Calculated properties

monoclinic Hf2In2O7 [C2/m, monoclinic]
functional: HSE
formation enthalpy: -2.65 eV/atom

body-centered cubic Na
functional: r²SCAN
average Bader volume of Na: 33.5 Å3

cubic Al6Cd4O12Se [I-43m, cubic]
functional: r²SCAN
average electron effective mass: 0.39 m₀

cubic NiPtV6 [Pm-3, cubic], v_Pt^{0}, 32-atom cell
functional: vdW-DF2
average DOS within approximately ±0.4 eV of the Fermi level: 1.329 states/eV per atom

rhombohedral Sc8GeP3Se4 [R-3m, rhombohedral]
functional: r²SCAN
product of resistivity and electron mean free path along the least favourable axis: 24.6 ×10⁻¹⁶ Ω m²

InP covered by amorphous Al0.9Mg0.1O1.45
functional: r2SCAN with hybrid band edges
remark: a learned potential made the glass; this method failed its lab check
band offset CBM(insulator) − CBM(semiconductor): 2.749 eV
band offset VBM(semiconductor) − VBM(insulator): 3.005 eV

monoclinic Mo5C2 [C2/c, monoclinic], dilute W solute
functional: r²SCAN
tungsten heat of solution: 0.09 eV
W solution enthalpy at saturation: 0.10 eV
ΔV per W atom: 0.2 Å3

CrNbF6 [I4/mmm]
functional: r2SCAN+U
basal-plane hole effective mass: 4.6 m₀

cubic SnMg6O8 [Fm-3m, cubic], F_O, site 24e at 0.24 0 0, in the growth that favours it most
functional: r2SCAN with HSE06 band edges
remark: further charges may be stable; The perfect crystal gains by a distortion that a defect or a carrier set off in another calculation, so it is probably unstable at 0 K, and these numbers are for the undistorted form
formation energy (charge +1, Fermi level at VBM): -2.23 eV
formation energy (charge -1, Fermi level at VBM): 7.79 eV

tetragonal Mg6LaGe2 [P4/mmm, tetragonal]
functional: r²SCAN
formation enthalpy: -0.34 eV/atom

BaPdGe2 [R-3m]
functional: r²SCAN
absolute value of eQV_zz/h at the palladium nucleus: 75.7 MHz
Pd NQR frequency ν_NQR (highest line): 22.7 MHz
principal EFG component Vzz at the Ge site: -1.44 ×10²¹ V/m²
EFG asymmetry (Ge): 0.00
absolute value of eQV_zz/h at the germanium nucleus: 6.82 MHz
Ge NQR frequency ν_NQR (highest line): 1.14 MHz

tetragonal Sc2AgLiTe4 [I-4, tetragonal]
functional: GGA-PBEsol
average electron effective mass: 1.22 m₀

orthorhombic Ga4Sc3La [Pmma, orthorhombic]
functional: r²SCAN
free-carrier plasma energy without interband screening: 3.13 eV
lowest of the three principal unscreened plasma energies: 2.96 eV
lowest plasmon energy: 13.70 eV
solar absorptance of an opaque sample: 42 %
visible light transmission (VLT) through a 10 nm film: 18 %
hyperbolic spectral bandwidth Δ(ħω): 0.00 eV

Rb3FeCl5 [I422]
functional: r2SCAN+U+rVV10 shifted to the HSE06 gap
refractive index perpendicular to the c axis at 589 nm: 1.66
refractive index at 589 nm for light polarized along c: 1.67

monoclinic ScY2Te4 [C2/m, monoclinic]
functional: HSE
calculated direct band gap: 0.66 eV

NbCr2B4 [Immm]
functional: r²SCAN
Nb 4d projected DOS at the Fermi level (states/eV per Nb atom): 0.43
Cr 3d projected DOS at the Fermi level (states/eV per Cr atom): 0.98
B 2p projected DOS at the Fermi level (states/eV per B atom): 0.077